Calculated properties

Formula  Symmetry  Case  Method  Remark  Result
HP3-SiS$_{2}$  -  $\mathrm{Si_{i}}$ center  r2SCAN with HSE06 band edges  -  (-/0) acceptor level above the valence band 2.53 eV; (-/0) acceptor level below the conduction band 1.67 eV; (2-/-) double acceptor level above the valence band 3.38 eV; (2-/-) double acceptor level below the conduction band 0.82 eV
PtSnSe  Pca2$_{1}$, orthorhombic  $\mathrm{I_{Se}}$ center  HSE06 hybrid DFT  further charges may be stable  (0/+) donor level above the valence band 0.64 eV; (0/+) donor level below the conduction band 0.00 eV
Li$_{5}$TaO$_{5}$  C2/m, monoclinic  $\mathrm{Ti_{Ta}}$ center  HSE06 hybrid DFT  -  (-/+) transition level above the valence band 1.12 eV; (-/+) transition level below the conduction band 4.24 eV; (2-/-) double acceptor level above the valence band 5.36 eV; (2-/-) double acceptor level below the conduction band 0.01 eV
trigonal lithium samarium antimonide (Li3SmSb2)  P-3m1, no. 164  antimony vacancy (VSb)  r2SCAN with HSE06 band edges  further charges may be stable; 4f levels left out  (0/+) donor level above the valence band 0.07 eV; (0/+) donor level below the conduction band 0.00 eV
KBePO$_{4}$  Pna2$_{1}$, orthorhombic  $\mathrm{F_{O}}$ center, Wyck. 4a, frac. coords. 0.01 0.59 0.01  HSE06 hybrid DFT  -  (-/+) transition level above the valence band 4.45 eV; (-/+) transition level below the conduction band 2.76 eV
beta-Si$_{3}$N$_{4}$  P6$_{3}$/m, hexagonal  $\mathrm{O_{i}}$ center  HSE06 hybrid DFT  -  (0/+) donor level above the valence band 0.08 eV; (0/+) donor level below the conduction band 5.70 eV
orthorhombic-I HfO$_{2}$  -  $\mathrm{Ni_{Hf}}$ center  HSE06 hybrid DFT  -  (+/4+) transition level above the valence band 0.75 eV; (+/4+) transition level below the conduction band 5.22 eV; (2-/-) double acceptor level above the valence band 1.31 eV; (2-/-) double acceptor level below the conduction band 4.66 eV; (3-/2-) triple acceptor level above the valence band 5.39 eV; (3-/2-) triple acceptor level below the conduction band 0.57 eV
InGa3N4  P3m1  interstitial H  r2SCAN with HSE06 band edges  -  (0/+) donor level above the valence band 1.84 eV; (0/+) donor level below the conduction band 0.02 eV
cubic Y2O3  Ia-3  P on O's site  r2SCAN with HSE06 band edges  further charges may be stable  (+/3+) transition level above the valence band 2.34 eV; (+/3+) transition level below the conduction band 3.31 eV; (-/+) transition level above the valence band 3.41 eV; (-/+) transition level below the conduction band 2.24 eV
MgCd$_{4}$S$_{5}$  R3m, rhombohedral  $\mathrm{S_{Cd}}$ center, Wyck. 3a, frac. coords. 0 0 0.4  HSE06 hybrid DFT  -  (+/2+) double donor level above the valence band 0.07 eV; (+/2+) double donor level below the conduction band 2.31 eV; (0/+) donor level above the valence band 0.65 eV; (0/+) donor level below the conduction band 1.74 eV; (2-/0) transition level above the valence band 1.68 eV; (2-/0) transition level below the conduction band 0.71 eV
LiTaF$_{6}$  R-3, rhombohedral  $\mathrm{S_{F}}$ center  r2SCAN with HSE06 band edges  further charges may be stable  (+/3+) transition level above the valence band 3.36 eV; (+/3+) transition level below the conduction band 5.25 eV; (0/+) donor level above the valence band 4.03 eV; (0/+) donor level below the conduction band 4.58 eV; (-/0) acceptor level above the valence band 5.65 eV; (-/0) acceptor level below the conduction band 2.96 eV
NH$_{4}$CsF$_{2}$  Pnma, orthorhombic  $\mathrm{V_{H}}$ center, Wyckoff position 8d at (0.17, 0.55, 0.44)  r2SCAN with HSE06 band edges  -  (0/+) donor level above the valence band 2.94 eV; (0/+) donor level below the conduction band 4.78 eV; (-/0) acceptor level above the valence band 3.25 eV; (-/0) acceptor level below the conduction band 4.47 eV
SrGaTaO$_{5}$  C2/c, monoclinic  $\mathrm{H_{i}}$ center  r2SCAN with HSE06 band edges  -  (-/+) transition level above the valence band 4.23 eV; (-/+) transition level below the conduction band 0.99 eV
tetragonal MgF$_{2}$  -  $\mathrm{O_{F}}$ center  DD-RSH-CAM  further charges may be stable  (-/0) acceptor level above the valence band 8.98 eV; (-/0) acceptor level below the conduction band 5.26 eV
Sr$_{6}$Pd$_{5}$O$_{15}$  C2, monoclinic  $\mathrm{F_{O}}$ center, Wyck. 4c, x/a = 0.14, y/b = 0.85, z/c = 0.85  r2SCAN with HSE06 band edges  -  (0/+) donor level above the valence band 1.31 eV; (0/+) donor level below the conduction band 1.24 eV; (-/0) acceptor level above the valence band 1.65 eV; (-/0) acceptor level below the conduction band 0.90 eV
K2NiF4-type Ca$_{2}$SiO$_{4}$  -  $\mathrm{V_{Ca}}$ center  r2SCAN with HSE06 band edges  -  (2-/-) double acceptor level above the valence band 1.37 eV; (2-/-) double acceptor level below the conduction band 4.76 eV
Ba$_{3}$CaSi$_{2}$  Ibam, orthorhombic  $\mathrm{Ba_{i}}$ center  DD-RSH-CAM  further charges may be stable  (+/2+) double donor level above the valence band 0.23 eV; (+/2+) double donor level below the conduction band 0.00 eV; (0/+) donor level above the valence band 0.23 eV; (0/+) donor level below the conduction band 0.00 eV
C9H5N3  P21/c  O on N's site, site 4e at 0.27 0.08 0.11  HSE06 hybrid DFT  further charges may be stable  (0/+) donor level above the valence band 1.29 eV; (0/+) donor level below the conduction band 1.84 eV
Ga$_{7}$Se$_{10}$  R32, rhombohedral  $\mathrm{H_{i}}$ center  r2SCAN+rVV10 with HSE06 band edges  -  (-/+) transition level above the valence band 1.87 eV; (-/+) transition level below the conduction band 0.69 eV
4H-SiC  -  $\mathrm{N_{i}}$-$\mathrm{Cl_{C}}$ pair  r2SCAN meta-GGA  -  (-/0) acceptor level above the valence band 2.54 eV
yavapaiite-type BaGe(PO$_{4}$)$_{2}$  C2/m, monoclinic  $\mathrm{K_{Ba}}$ center  DD-RSH-CAM  further charges may be stable  (-/0) acceptor level above the valence band 2.10 eV; (-/0) acceptor level below the conduction band 7.00 eV
Ag$_{2}$HgSiS$_{4}$  I-42m, tetragonal  $\mathrm{V_{S}}$ center  HSE06 hybrid DFT  -  (0/2+) transition level above the valence band 0.71 eV; (0/2+) transition level below the conduction band 0.82 eV
wurtzite AlN  P63mc  C on N's site next to Li on Al's site  r2SCAN meta-GGA  C_N–Li_Al(+2) has rearranged away from the named sites; C_N–Li_Al can rearrange into a lower defect  (-/2+) transition level above the valence band 1.05 eV
BN  F-43m, cubic  $\mathrm{O_{N}}$-$\mathrm{Be_{B}}$ pair  r2SCAN meta-GGA  at or just beyond a band edge in HSE06  (2-/0) transition level above the valence band 5.42 eV